Calculated properties

r2SCAN+rVV10 predicts that Cs6Ho21S34Cl (C2/m) has an average net Bader charge per Cs atom of 0.84 e, an average net Bader charge per Ho atom of 1.95 e, an average net Bader charge per S atom of -1.33 e and an average net Bader charge per Cl atom of -0.85 e.

r²SCAN predicts that hexagonal Ba(BF4)3 (No. 176) has an average net Bader charge per Ba atom of 1.82 e, an average net Bader charge per B atom of 2.52 e and an average net Bader charge per F atom of -0.78 e.

r2SCAN+rVV10 predicts that monoclinic FrAgAu2S2 (No. 12) has an average net Bader charge per Fr atom of 0.83 e, an average net Bader charge per Ag atom of 0.32 e, an average net Bader charge per Au atom of -0.01 e and an average net Bader charge per S atom of -0.56 e.

r2SCAN+rVV10 predicts that monoclinic GaSe (No. 12) has an average net Bader charge per Ga atom of 0.76 e and an average net Bader charge per Se atom of -0.76 e.

r2SCAN+U predicts that rhombohedral U4PuO10 (No. 166) has an average net Bader charge per U atom of 2.66 e, an average net Bader charge per Pu atom of 2.39 e and an average net Bader charge per O atom of -1.30 e.

r²SCAN gives tetragonal La2TiIr4Si3 (No. 115) an average net Bader charge per La atom of 1.57 e, an average net Bader charge per Ti atom of 1.39 e, an average net Bader charge per Ir atom of -1.63 e and an average net Bader charge per Si atom of 0.67 e.

r2SCAN+rVV10 gives monoclinic C9H25IN3NaO (No. 12) an average net Bader charge per Na atom of 0.88 e, an average net Bader charge per C atom of 0.32 e, an average net Bader charge per O atom of -1.27 e, an average net Bader charge per N atom of -1.10 e, an average net Bader charge per H atom of 0.06 e and an average net Bader charge per I atom of -0.70 e.

r²SCAN predicts that tetragonal Sr2Ag3ZnSn4 (No. 115) has an average net Bader charge per Sr atom of 1.42 e, an average net Bader charge per Ag atom of -0.57 e, an average net Bader charge per Zn atom of -0.01 e and an average net Bader charge per Sn atom of -0.28 e.

r²SCAN predicts that orthorhombic Ca2Pd3As3 (No. 71) has an average net Bader charge per Ca atom of 1.46 e, an average net Bader charge per Pd atom of -0.43 e and an average net Bader charge per As atom of -0.54 e.

r²SCAN gives Y2CuAu3 (P4mm) an average net Bader charge per Y atom of 1.76 e, an average net Bader charge per Cu atom of -0.39 e and an average net Bader charge per Au atom of -1.04 e.

r²SCAN predicts that SrCaCu4Ge2 (P-6m2) has an average net Bader charge per Sr atom of 1.37 e, an average net Bader charge per Ca atom of 1.41 e, an average net Bader charge per Cu atom of -0.37 e and an average net Bader charge per Ge atom of -0.65 e.

r2SCAN+U predicts that MnCrVO4 (Imma) has an average net Bader charge per Mn atom of 1.51 e, an average net Bader charge per Cr atom of 1.85 e, an average net Bader charge per V atom of 1.94 e and an average net Bader charge per O atom of -1.32 e.

r2SCAN+rVV10 predicts that CsRb2IrCl6 (Pmmn) has an average net Bader charge per Cs atom of 0.88 e, an average net Bader charge per Rb atom of 0.87 e, an average net Bader charge per Ir atom of 1.06 e and an average net Bader charge per Cl atom of -0.61 e.

r2SCAN+rVV10 gives HgHfSe2 (R-3m) an average net Bader charge per Hg atom of 0.04 e, an average net Bader charge per Hf atom of 2.06 e and an average net Bader charge per Se atom of -1.05 e.

r2SCAN+rVV10 predicts that Rb2SrPaS4 (P2/m) has an average net Bader charge per Rb atom of 0.80 e, an average net Bader charge per Sr atom of 1.52 e, an average net Bader charge per Pa atom of 2.25 e and an average net Bader charge per S atom of -1.34 e.

r²SCAN predicts that Ba2AuAl4Ge3 (P-4m2) has an average net Bader charge per Ba atom of 1.22 e, an average net Bader charge per Au atom of -2.02 e, an average net Bader charge per Al atom of 1.27 e and an average net Bader charge per Ge atom of -1.83 e.